Computed values

crystal & symmetry & method & result \\
\hline
Zn2HgCdTe4 & R3m & HSE & unit cell volume (hexagonal axes) 771.3 Å³; number of formula units Z 3; volume per atom 32.14 Å³ \\
Ta4Sc2LuYO16 & C2 & GGA-PBEsol & unit cell volume 548.1 Å³; number of atoms in the cell 48 \\
Fe2AgIn3 & P4/mmm & GGA-PBEsol & volume of the unit cell (6 atoms) 100.3 Å³ \\
SnHgAgCuS4 & I-4 & LDA & volume of the unit cell 347.2 Å³; number of atoms in the cell 16; volume per atom 21.70 Å³ \\
L12 Co3Ta & - & PET-MAD-S 1.6 (machine-learned potential) & volume of the unit cell 46.71 Å³; number of atoms in the cell 4; volume per atom 11.68 Å³ \\
ScGe2SbTe5 & P3m1 & LDA & conventional cell volume (9 atoms) 249.2 Å³ \\
Al3InP4 & P6_3mc & r²SCAN & cell volume V 347.5 Å³; number of formula units Z 2; volume per atom 21.72 Å³ \\
InAl3P3As & Pmm2 & SevenNet-l3i5 (machine-learned potential) & conventional cell volume (8 atoms) 182.7 Å³ \\
HgMnSe2 & R-3m & LDA & unit-cell volume (hexagonal axes) 248.5 Å³; number of formula units Z 3 \\
CuPt-ordered InGaP2 & R3m & PET-OMat-S+D3(BJ) (machine-learned potential) & unit cell volume (hexagonal axes, 12 atoms) 274.2 Å³; volume per atom 22.85 Å³ \\
Bi2Sr3O4Te2 & R-3m & rVV10 & cell volume V (hexagonal axes) 740.0 Å³; number of formula units Z 3 \\
MgIn2Se4 & I-42d & MACE-MPA-0+D3(BJ) (machine-learned potential) & unit cell volume 722.7 Å³; number of atoms in the cell 28 \\